Calculated properties

Task: estimate the r2SCAN shifted to the HSE06 gap with spin–orbit coupling result for K2Sr2UO6 [C2/m].
Answer: refractive index at 589 nm (perpendicular to the ab plane) 1.72, refractive index at 589 nm (along a) 1.79 and refractive index at 589 nm (along b) 1.81